First-principles data

Within MGGAC, Al2FeB2 (P4/mbm) is found to have a net magnetic moment of 0.31 μB per formula unit.
Within r2SCAN, rock-salt ThC is found to have a total magnetic moment of 0.00 μB/formula unit.
GdSiO4H (P21/c) was studied in r2SCAN, where its net moment equals 0.00 μB/formula unit.
MgBH3 (Pnma) was studied in r2SCAN, where its magnetic moment equals 0.00 μB/formula unit.